We ran HSE06 on Mg_Ga (site 1 of 4) in orthorhombic Ga6P2As3Sb in No. 25 (1/12 substitution) (remark: doubtful: it includes the strain energy of another functional's geometry) and found that its substitutional energy is 0.6 eV.

When N_C (site 1 of 2) in hexagonal Ta4GaC3 in No. 194 (5.56% N substitution) is calculated with r2SCAN, the density of states within about 0.4 eV of the Fermi energy is 0.300 states/eV per atom.